CsCoF<sub>6</sub> [#166], (010) face
functional: DFT (r2SCAN)
surface energy: 0.13 J/m²

TaAgCo<sub>2</sub> [#123]
functional: DFT (PBEsol)
remark: doubtful: the average over energy may be far from the value at the Fermi level itself, and can even change the other way
density of states within about 0.2 eV of the Fermi level: 0.472 states/eV per atom

junction between AlSb<sub>0.6875</sub>As<sub>0.3125</sub> and InP<sub>0.125</sub>As<sub>0.875</sub>, strained to GaSb (001)
functional: HSE06 + spin-orbit coupling
electron barrier from the first layer into the second: -1.145 eV
hole barrier from the first layer into the second: 0.122 eV
computed first layer's gap: 1.368 eV
computed second layer's gap: 0.344 eV

CeUH<sub>2</sub>Br<sub>4</sub> [#187]
functional: r²SCAN+rVV10 shifted to the HSE06 gap
computed onset above band gap: 0.17 eV
onset of direct absorption at 10 per μm: 3.71 eV
direct absorption at 589 nm: 0.00 per μm
efficiency of an ideal solar cell 0.5 μm thick by direct absorption: 4.1 %

HfNbMo<sub>2</sub> [#225]
functional: DFT (r2SCAN)
states at the Fermi level: 1.11 per eV per atom

anorpiment (As<sub>2</sub>S<sub>3</sub>)
functional: G0W0 with spin-orbit coupling
computed band gap: 2.98 eV
observed: As2S3 (amorphous): optical gap 2.36 eV (298 K, Tauc gap)

K<sub>2</sub>Cu<sub>3</sub>(SeO<sub>3</sub>)<sub>4</sub> [#2]
functional: r²SCAN and HSE06
strongest infrared line: 688 cm-1
strongest infrared line's intensity: 2148 km/mol
total infrared intensity: 8105 km/mol
highest polar longitudinal frequency: 886 cm-1

Zn(NH<sub>3</sub>)<sub>2</sub>Se<sub>4</sub> [#4], electrons as charge carriers
functional: r²SCAN + spin-orbit coupling
Seebeck coefficient at 600 K (doping 1e+18 per cm³): -615 μV/K
Seebeck coefficient at 600 K (doping 1e+19 per cm³): -417 μV/K
Seebeck coefficient at 600 K (doping 1e+20 per cm³): -221 μV/K
Seebeck coefficient at 600 K (doping 1e+21 per cm³): -71 μV/K

ScAgAl [#187]
functional: DFT (r2SCAN)
bulk modulus: 90 GPa

La2Pt4InGa3 [P-4m2]
functional: DFT (r2SCAN)
reflectance (450 nm): 42 %
reflectance (550 nm): 54 %
reflectance (633 nm): 55 %
reflectance (650 nm): 55 %

Y<sub>2</sub>Ru<sub>3</sub>Al [#166]
functional: DFT (r2SCAN)
bulk modulus: 142 GPa

Cu<sub>3</sub>AsS<sub>4</sub> [#42]
functional: DFT (r2SCAN)
lattice constant a: 7.434 Å
lattice constant b: 7.436 Å
lattice constant c: 10.47 Å
density: 4.518 g/cm³
mean distance to the nearest neighbour: 2.264 Å
observed: Cu3AsS4 (enargite, Pmn21): density 4.45 g/cm³

1T-SiTe2 [P-3m1], Ti substituting for Si, 1 in 9
functional: hybrid DFT (HSE06)
density of states within about 0.4 eV of the Fermi level: 0.274 states/eV per atom

pyrite-type MgSe<sub>2</sub> [#205], Br replacing Se
functional: r²SCAN with HSE06 band edges
unpaired electrons (charge +1): 0.00
unpaired electrons (charge 0): 1
unpaired electrons (charge -1): 0.00

Ba<sub>2</sub>Ho(BO<sub>3</sub>)<sub>2</sub>Cl [#11], Si replacing B, 2e site (0.62, 0.25, 0.27)
functional: r²SCAN with HSE06 band edges
zero phonon line (hole capture at charge 0): 4.29 eV
relaxation energy (hole capture at charge 0): 2.39 eV
mean phonon energy (hole capture at charge 0): 50 meV
classical barrier to nonradiative capture (hole capture at charge 0): 0.38 eV
emission peak if radiative (hole capture at charge 0): 1.90 eV
emission width at 300 K (hole capture at charge 0): 0.94 eV

chalcopyrite CdSnP2 [I-42d], Cd 3d core level, reference: cadmium, in space group 194
functional: DFT (r2SCAN)
binding energy from the valence band top: 404.43 eV
binding energy shift: -0.77 eV
initial state part of the shift: -1.33 eV
screening part of the shift: 0.56 eV